Computed values

Compound  Space group  Method  ⟨d$_{NN}$⟩ for As [Å]
triclinic MoAsP  P1  DFT-r2SCAN  2.282